{"formula": "Ag₂SiS₃", "sg": "P2₁/c", "xc": "r²SCAN", "energy of formation [eV per atom]": -0.5}
{"formula": "Pb₂In₂KRb", "sg": "P4mm", "xc": "r²SCAN", "nearest neighbours (In–Pb) [Å]": 3.11, "nearest neighbours (K–Pb) [Å]": 3.65, "nearest neighbours (Rb–Pb) [Å]": 3.70}
{"formula": "Rh₂LaSrO₆", "sg": "Imm2", "xc": "r²SCAN", "net moment [μB per atom]": 0.1}
{"formula": "Sn2Cd3Se2Te3", "sg": "R3m", "xc": "PBEsol", "volume [Å³ per atom]": 27}
{"formula": "Sn₂IrCa₂", "sg": "C2/m", "xc": "r²SCAN", "nearest neighbours (Ir–Sn) [Å]": 2.64, "nearest neighbours (Ca–Ir) [Å]": 3.12}
{"formula": "tetragonal BaTiO₃(100) deposited on orthorhombic BaCu₂Se₂(001), coincidence cell 2", "xc": "r2SCAN+rVV10", "work of separation [J/m²]": 0.925, "shortest distance across [Å]": 2.57, "interface dipole [eV]": 1.08}
{"formula": "RuOsTiSi", "sg": "F4̄3m", "xc": "PET-OMAD-S (machine-learned potential)", "energy of mixing from TiRu2Si and TiOs2Si in the Fm-3m structure [meV/atom]": -2.635}
{"formula": "Ge₂SSeTe₂", "sg": "P3m1", "xc": "r2SCAN+rVV10", "lowest optical phonon at the zone centre (negative if imaginary) [cm⁻¹]": 21.48}